Simulation summary

HSE06 gives AlIn₂P₂As [Cm, #8] (at a pressure of 2 GPa) a longest distance from In to its first shell of neighbours of 2.639 Å and a change in volume of -2.620 %. r2SCAN predicts that In₂Te [Fmm2, #42] (sheared by +5.4% between the [100] and [010] axes) (remark: doubtful) has a longest distance from In to its first shell of neighbours of 3.280 Å.